Calculated properties

When C13H17ClN2O (space group P-1) is calculated with r2SCAN+rVV10, the electron effective mass m_n* (density of states) is 4.6 m₀, the electron effective density of states (Nc) at room temperature is 2.5e+20 cm⁻³, the energy difference between the first and second conduction bands is 0.01 eV, the hole effective mass is 8.9 m₀, the density of states effective mass of holes is 10 m₀ and the effective DOS N_v (T = 300 K) is 8.3e+20 cm⁻³.
We ran r²SCAN on Ca2BiGaO6 (space group No. 14) and found that its electron effective mass m_n* (density of states) is 0.62 m₀, its electron effective density of states (Nc) at room temperature is 1.2e+19 cm⁻³, its energy difference between the first and second conduction bands is 1.43 eV, its hole effective mass is 3.9 m₀, its density of states effective mass of holes is 6.5 m₀ and its effective DOS N_v (T = 300 K) is 4.2e+20 cm⁻³.
We ran r2SCAN+rVV10 on Tl6SnCl8 (space group R-3) and found that its electron effective mass m_n* (density of states) is 3.7 m₀, its electron effective density of states (Nc) at room temperature is 1.8e+20 cm⁻³, its energy difference between the first and second conduction bands is 0.02 eV, its hole effective mass is 3.9 m₀, its density of states effective mass of holes is 7.8 m₀ and its effective DOS N_v (T = 300 K) is 5.5e+20 cm⁻³.
We ran r2SCAN+rVV10 on C3H8NNaO6S (space group No. 14) and found that its electron effective mass m_n* (density of states) is 16 m₀, its electron effective density of states (Nc) at room temperature is 1.6e+21 cm⁻³, its energy difference between the first and second conduction bands is 0.00 eV, its hole effective mass is 2.3 m₀, its density of states effective mass of holes is 5.8 m₀ and its effective DOS N_v (T = 300 K) is 3.5e+20 cm⁻³.
When LaNiN3 (space group No. 12) is calculated with r²SCAN, the electron effective mass m_n* (density of states) is 3.1 m₀, the electron effective density of states (Nc) at room temperature is 1.3e+20 cm⁻³, the energy difference between the first and second conduction bands is 0.08 eV, the hole effective mass is 0.89 m₀, the density of states effective mass of holes is 1.2 m₀ and the effective DOS N_v (T = 300 K) is 3.5e+19 cm⁻³.
We ran r²SCAN on KSrOsO4 (space group No. 107) and found that its electron effective mass m_n* (density of states) is 3.2 m₀, its electron effective density of states (Nc) at room temperature is 1.5e+20 cm⁻³, its energy separation to the next conduction band of the same spin is 0.28 eV, its hole effective mass is 2.5 m₀, its density of states effective mass of holes is 5.4 m₀ and its effective DOS N_v (T = 300 K) is 3.1e+20 cm⁻³.
We ran r2SCAN+U on Ca2AlCrO5 (space group No. 46) and found that its electron effective mass m_n* (density of states) is 0.96 m₀, its electron effective density of states (Nc) at room temperature is 2.4e+19 cm⁻³, its energy separation to the next conduction band of the same spin is 0.23 eV, its hole effective mass is 3.1 m₀, its density of states effective mass of holes is 5.5 m₀ and its effective DOS N_v (T = 300 K) is 3.2e+20 cm⁻³.
We ran r2SCAN+rVV10 on Cu(NO3)2·6H2O (space group No. 2) and found that its electron effective mass m_n* (density of states) is 19 m₀, its electron effective density of states (Nc) at room temperature is 2e+21 cm⁻³, its energy separation to the next conduction band of the same spin is 1.31 eV, its density of states effective mass of holes is 17 m₀, its effective DOS N_v (T = 300 K) is 1.8e+21 cm⁻³ and its valence-band separation E_v1 − E_v2 within the VBM spin channel is 0.66 eV.
When Co3Mn3Nb2O16 (space group No. 1) is calculated with r2SCAN+U, the electron effective mass m_n* (density of states) is 5.2 m₀, the electron effective density of states (Nc) at room temperature is 3e+20 cm⁻³, the energy separation to the next conduction band of the same spin is 0.03 eV, the energy offset to the CBM of the other spin channel is 0.08 eV, the hole effective mass is 6.6 m₀ and the density of states effective mass of holes is 4.9 m₀.
When KSn2I5 (space group I4/mcm) is calculated with r2SCAN+rVV10, the electron effective mass m_n* (density of states) is 0.85 m₀, the electron effective density of states (Nc) at room temperature is 2e+19 cm⁻³, the energy difference between the first and second conduction bands is 0.62 eV, the hole effective mass is 1.6 m₀, the density of states effective mass of holes is 4.7 m₀ and the effective DOS N_v (T = 300 K) is 2.6e+20 cm⁻³.
When AgInSeS (space group No. 24) is calculated with r2SCAN+rVV10, the electron effective mass m_n* (density of states) is 0.10 m₀, the electron effective density of states (Nc) at room temperature is 8.3e+17 cm⁻³, the energy difference between the first and second conduction bands is 2.16 eV, the hole effective mass is 0.69 m₀, the density of states effective mass of holes is 0.80 m₀ and the effective DOS N_v (T = 300 K) is 1.8e+19 cm⁻³.
When Ba2NbSbO6 (space group No. 59) is calculated with r²SCAN, the electron effective mass m_n* (density of states) is 1.2 m₀, the electron effective density of states (Nc) at room temperature is 3.5e+19 cm⁻³, the energy difference between the first and second conduction bands is 0.20 eV, the hole effective mass is 0.78 m₀, the density of states effective mass of holes is 0.81 m₀ and the effective DOS N_v (T = 300 K) is 1.8e+19 cm⁻³.